DFT results

NaSCN (sodium sulfocyanate) in No. 62, (211) slab | r²SCAN | surface energy per unit area: 0.19 J/m2
CsK4Br5 in No. 71 | r²SCAN+rVV10 shifted to the HSE06 gap | n(0): 1.61 | electronic contribution to the dielectric constant: 2.61 | index of refraction at 589 nm: 1.64 | long-wavelength Δn: 0.003 | birefringence at 589 nm: 0.004 | Abbe's number: 38
K2NaLiSe2 in No. 72 | r²SCAN+rVV10 | Li–Se nearest-neighbor distance: 2.69 angstrom | Na–Se nearest-neighbor distance: 2.85 angstrom | K–Se nearest-neighbor distance: 3.30 angstrom
In2Si2S3O3 in No. 1, -2% [001] uniaxial strain | GGA-PBEsol | theoretical band gap: 1.52 eV
beta-platinic oxide in No. 58, F replacing O (F_O) | DD-RSH-CAM (remark: further charges may be stable) | (+/0) charge transition level above the VBM: 1.50 eV | (+/0) charge transition level below the CBM: 0.52 eV
Cs2Rb3Sr2Ta2O8F3 in C2 | r²SCAN | shear modulus: 15 GPa | E-modulus: 39 GPa
HgGeS in No. 59 | r²SCAN+rVV10 (remark: has imaginary modes) | most negative vibrational frequency of the lattice: -125 1/cm
ZrTiS6 in Pm | r²SCAN and r²SCAN+rVV10 | electronic contribution to the dielectric constant: 8.22 | lattice contribution to the permittivity ε_latt: 3.69 | refr. index: 2.87 | optical birefringence: 0.784 | reflectance R (hν < Eg): 0.233 | electronic polarizability αe: 26.7 Å³ per formula unit
Ag2SnSe3 in No. 44, interstitial Ag (Ag_i), in the growth environment that most promotes this defect | r²SCAN+rVV10 with HSE06 band edges | formation energy with the Fermi level at midgap: 0.41 eV
LaPdGe2Si in No. 107, (100)-plane biaxial strain: -2% | GGA-PBEsol (remark: without LO-TO splitting) | top zone-centre optical mode: 359 1/cm
Nb2RuCo3 in No. 166 | GGA-PBEsol | volume per atom: 12.9 A^3/atom
Nb31C32 in Pm-3m | r²SCAN | mass density: 7.56 g cm⁻³ | energy relative to competing phases: 60 meV per atom | atomization energy per atom: 7.59 eV atom⁻¹ | density of states at the Fermi level: 0.35 per eV per atom
NaNi(SO4)F in No. 15 | r²SCAN+U | logarithmic volume derivative of the magnetic moment: 0.00 | hydrostatic bulk modulus: 73.2 GPa
V3Rh2Ir in Cmmm | r²SCAN | shear modulus: 110 GPa | E-modulus: 286 GPa | Poisson ratio: 0.30 | mass density: 11.2 g cm⁻³ | hydrostatic bulk modulus: 232 GPa | universal anisotropy index A^U: 0.90
BaWF6 in No. 12 | r²SCAN+U shifted to the HSE06 gap | theoretical E_onset − Eg: 3.43 eV | absorption threshold for vertical transitions at α = 10 μm⁻¹: 6.64 eV | 589 nm absorption coefficient due to k-conserving transitions: 0.00 per μm | ideal solar conversion efficiency of a 0.5 micron thick PV cell without phonon-assisted absorption: 1.3 %
Zr3Co2Ge4 in C2/m | r²SCAN | DOS at EF: 0.26 per eV per atom